First-principles data

| Compound | Space group | System | Functional | Quadrupole splitting (Au) [mm/s] |
|---|---|---|---|---|
| ZrCuAuIn | F-43m | 197Au Mössbauer spectrum | r2SCAN | 0.00 |